{"compound": "Ti7O9N2", "space_group": "C2/m", "system": "wavelength: 555, thickness: 200", "method": "r2SCAN", "CIE a*": 15, "b* value": -5, "C*": 16, "flat-surface solar absorptance [%]": 64, "luminous transmittance in daylight (200 nm film) [%]": 10, "width of the spectral range with hyperbolic behavior [eV]": 0.00}